Values from experiment

- ZrS2 (P-3m1, Z = 1): volume of the unit cell (measured) 67 Å³